First-principles data

Al<sub>3</sub>As<sub>4</sub>Ga in R3m, No. 160 by MACE-MPA-0 (machine-learned potential) -> unit cell volume (hexagonal axes, 24 atoms) 562.7 Å³
BeSc<sub>2</sub>Si<sub>3</sub> in Fmmm, No. 69 by r²SCAN -> unit cell volume (48 atoms) 751.2 Å³
Bi2O2S in I4/mmm by MACE-MPA-0 (machine-learned potential) -> unit cell volume (10 atoms) 178.9 Å³
MnBi in P63/mmc by LDA -> unit cell volume (4 atoms) 81.42 Å³